| formula | symmetry | system | functional | thermoelectric power at 600 K and a carrier density of 1e+18 cm⁻³ [uV/K] | thermoelectric power at 600 K and a carrier density of 1e+19 cm⁻³ [uV/K] | thermoelectric power at 600 K and a carrier density of 1e+20 cm⁻³ [uV/K] | thermoelectric power at 600 K and a carrier density of 1e+21 cm⁻³ [uV/K] |
|---|---|---|---|---|---|---|---|
| AgBSe2 | I-42d, No. 122 | hole transport | r2SCAN with spin–orbit coupling | 727 | 530 | 337 | 165 |